{"formula": "Na5InCl8 (sodium indium chloride)", "sg": "Cmmm", "xc": "r2SCAN+rVV10", "electrons per atom (filled shells, In 5s)": 0.8, "band centre from the valence band top (filled shells, In 5s) [eV]": -5.58, "electrons per atom (filled shells, In 5p)": 1.4, "electrons per atom (filled shells, Cl 3p)": 5.6, "band centre from the valence band top (filled shells, Cl 3p) [eV]": -1.05}
{"formula": "Sr3NiIr2O9 (strontium nickel iridium oxide)", "sg": "P-3m1", "xc": "r2SCAN+U", "elastic constant (C11) [GPa]": 268, "elastic constant (C12) [GPa]": 114, "elastic constant (C13) [GPa]": 120, "elastic constant (C33) [GPa]": 268, "elastic constant (C44) [GPa]": 82.7, "elastic constant (C14) [GPa]": -6.9}
{"formula": "oxammite (C2H10N2O5)", "case": "pressure: 2 GPa", "xc": "r2SCAN+D3(BJ)", "remark": "doubtful: two programs disagree under rVV10", "hole mass (harmonic mean over directions) [m_e]": 4.439}
{"formula": "AgGaSiSe4", "sg": "I-4", "xc": "r2SCAN+rVV10", "mean Bader charge (Ag) [e]": 0.34, "mean Bader charge (Ga) [e]": 1.07, "mean Bader charge (Si) [e]": 2.19, "mean Bader charge (Se) [e]": -0.90}
{"formula": "NbN2F5", "sg": "Imm2", "xc": "r2SCAN+rVV10", "quadrupole coupling size (N) [MHz]": 5.61, "highest NQR line (N) [MHz]": 4.23}
{"formula": "PtSnS4 (platinum tin sulfide)", "sg": "C2/m", "xc": "r2SCAN+rVV10", "elastic constant (C11) [GPa]": 37.6, "elastic constant (C12) [GPa]": 17.9, "elastic constant (C13) [GPa]": 19.3, "elastic constant (C22) [GPa]": 171, "elastic constant (C23) [GPa]": 40.1, "elastic constant (C33) [GPa]": 157}
{"formula": "Y-Au-Zn-Al compound YAu4ZnAl2", "sg": "R-3m", "xc": "r2SCAN", "field gradient Vzz (Al) [×10²¹ V/m²]": 1.56, "field gradient's asymmetry (Al)": 0.00, "quadrupole coupling size (Al) [MHz]": 5.53, "highest NQR line (Al) [MHz]": 1.66}
{"formula": "LiGe2 (lithium germanide)", "sg": "R-3m", "xc": "PBEsol", "density [g/cm³]": 4.444, "mean distance to the nearest neighbour [Å]": 2.572, "lattice constant a [Å]": 3.885, "mean distance from the Li site to its 8 nearest neighbours [Å]": 2.759}
{"formula": "Co3Pd", "sg": "P-6m2", "case": "spins ferromagnetic", "xc": "MS0", "formation energy [eV per atom]": -0.1}
{"formula": "Y2ZrBi2Se (yttrium zirconium bismuth selenide)", "sg": "P63/mmc", "case": "(11-22) face", "xc": "r2SCAN", "surface energy [J/m²]": 0.9}
{"formula": "Ca-Ga compound CaGa", "sg": "Cmcm", "xc": "r2SCAN", "volume [Å³ per atom]": 26}
{"formula": "BaAg2MnV2O8", "sg": "P-3", "xc": "harmonic phonons (r2SCAN+U, with PBEsol+U's Born charges)", "lowest optical phonon at Γ (negative if imaginary) by r2SCAN+U [cm⁻¹]": 33, "highest phonon at Γ without the LO shift by r2SCAN+U [cm⁻¹]": 879, "lowest phonon among the waves that double the cell (negative if imaginary) by r2SCAN+U [cm⁻¹]": -24, "most imaginary phonon (negative, or 0 if there is none) by r2SCAN+U [cm⁻¹]": -24, "top of the phonon spectrum by r2SCAN+U [cm⁻¹]": 930}